Computed values

Calculations on N substituting for O in UO2 (Fm-3m) (1 in 16) with PBEsol yield a ΔE_sub of 2.5 eV.